At the r2SCAN level, Pr3Rh4Pb13 (Pm-3n, cubic) shows an electric field gradient Vzz at Rh of 2.36 ×10²¹ V/m² and a rhodium electric field gradient (EFG) asymmetry parameter of 0.00.
At the r2SCAN level, K2Mg(SeO4)2·6H2O (P21/c) shows a stiffness coefficient c44 of 9.5 GPa, a stiffness coefficient c55 of 16.1 GPa, a stiffness coefficient c66 of 8.5 GPa, a stiffness coefficient c15 of -2.8 GPa, a stiffness coefficient c25 of 0.2 GPa and a stiffness coefficient c35 of 1.0 GPa.
According to r2SCAN+rVV10, KPuSe2 (R-3m, rhombohedral) has a distance to the convex hull of 0.0 meV atom⁻¹, an E_coh of 4.34 eV/atom, a crystallographic density Dx of 6.10 g/cm^3 and a formation enthalpy with spin-orbit coupling of -1.817 eV/atom.
At the HSE06 level, ZrV2Te6 (C2/m, monoclinic) shows a computed E_gap of 0.00 eV.
According to r2SCAN+D3(BJ), CuBC4N4 (P-43m, cubic) (ε_biax = -1.2% in the (111) plane) has a computed minimum direct band gap of 3.594 eV.
At the HSE06 level, YPd3Ga4 (P4/mmm) shows a computed E_gap of 0.00 eV.
According to r2SCAN+rVV10 shifted to the HSE06 gap, (C6H18N2)Cl2 (P-1, triclinic) has a refractive index (589 nm, 39° from c) of 1.62, an index of refraction at 29° to the a-axis for a wavelength of 589 nm of 1.62 and a n (λ = 589 nm, E at 48° to b) of 1.65.
At the r2SCAN+rVV10 level, MgRuSn4 (I4/mcm, tetragonal) shows a G-modulus of 59.1 GPa and a Young's modulus of elasticity of 145 GPa.
According to r2SCAN, Sr2AuGa3Sn4 (P-4m2, tetragonal) has an abs. cross section per particle volume (small sphere in water, 400–700 nm) of 12 μm²/μm³ and an abs. cross section per particle volume (small sphere in water, 700–1350 nm) of 4.3 μm²/μm³.
At the r2SCAN level, Sc6SnAs3P2 (C2/m, monoclinic) shows an electric field gradient Vzz at Sn of -14.3 ×10²¹ V/m², a tin electric field gradient (EFG) asymmetry parameter of 0.91, an electric field gradient Vzz at P of -0.19 ×10²¹ V/m² and a phosphorus electric field gradient (EFG) asymmetry parameter of 0.88.
At the r2SCAN level, the (110) surface of V8Zn (I4/mmm, tetragonal) (terminated by 3 V, with 3 V beneath) shows an E_vac − EF of 4.73 eV.
According to r2SCAN+rVV10, Cu2HgRuSe4 (Pca21) has a net magnetization of 0.00 μB per atom.